{"compound": "Ca3LaRhO6", "space_group": "R-3c", "system": "conduction electrons", "method": "HSE06 with spin–orbit coupling", "largest ratio of power factor to scattering time at 300 K [×10¹⁰ W/(m K² s)]": 26, "largest ratio of power factor to scattering time at 600 K [×10¹⁰ W/(m K² s)]": 35, "largest ratio of power factor to scattering time at 900 K [×10¹⁰ W/(m K² s)]": 37}